First-principles data

formula; symmetry; case; functional; result
Pd2Cu5Ag2; C2/m; -; DFT (r2SCAN); "volume-normalized absorption cross section of a small nanosphere in water (400–700 nm) 24 μm²/μm³; volume-normalized absorption cross section of a small nanosphere in water (700–1350 nm) 4.4 μm²/μm³"
SrAg4As2; R-3m; -; DFT (r2SCAN); atomic volume 21 Å³ per atom
NiC2N4H2; Pnnm; -; DFT (r2SCAN); electron effective mass 3.30 m_0
La3O6Y; R-3; -; DFT (r2SCAN); ΔEf -3.7 eV/atom
CoPtY2; Pmc21; -; DFT (r2SCAN); ΔEf -0.7 eV/atom
As4HfPd4TiZr; Pm; -; DFT (r2SCAN); "Pd 4d orbital occupancy per atom 9.2; Pd 4d-band center vs. EF (occupied states) -3.76 eV; As 4s orbital occupancy per atom 1.6; As 4s-band center vs. EF (occupied states) -12.00 eV; As 4p orbital occupancy per atom 3.7; As 4p-band center vs. EF (occupied states) -4.11 eV"
H5MnPa; Immm; -; DFT (r2SCAN); "Pa local moment 0.46 Bohr magnetons; Mn local moment -0.50 Bohr magnetons"
AlGa2Ta; P4/mmm; -; DFT (r2SCAN); atomic volume 16 Å³ per atom
SrRuGa; P4/nmm; -; DFT (r2SCAN); "real dielectric function ε1(633 nm) 5.6; imaginary permittivity ε″ at 633 nm 15"
TiCoAgAl; P4mm; -; hybrid DFT (HSE06); "DOS near EF (about ±0.2 eV) 0.639 states/eV per atom; Fermi-surface average of vF 3.172 10⁵ m/s"
FeO8Pt3; P63mc; 600 K; DFT (r2SCAN); "phonon thermal conductivity along the a axis 11 W/mK; κL along b 11 W/mK; κL,c 4.0 W/mK"
Zr4AuGaC2; P-6m2; -; DFT (r2SCAN); "wavelength at the reflectance minimum 510 nm; minimum reflectance of the dip 40 %"
Ca6Se5; C2/m; 300 K; r²SCAN+rVV10; "force from third-order IFCs as % of that from second-order IFCs at classical thermal displacements 19; four-phonon percentage of the total scattering rate of heat-carrying phonons 8"
Cd2LaY; Fm-3m; -; DFT-PBEsol; min. optical phonon freq. at Γ (imag. as negative) 75.97 1/cm
BaRh(BO3)2; R-3; -; DFT (r2SCAN); "rms atomic displacement of barium per Cartesian direction at 0 K 0.039 Å; rms atomic displacement of rhodium per Cartesian direction at 0 K 0.031 Å; rms atomic displacement of boron per Cartesian direction at 0 K 0.053 Å; rms atomic displacement of oxygen per Cartesian direction at 0 K 0.060 Å"
Pb4Se5Sr; I4/m; temperature: 600, bands: hse06, carriers: holes, doping: 19; strained cells' levels (r²SCAN, without spin-orbit coupling); hole deformation potential Ξh 2.1 eV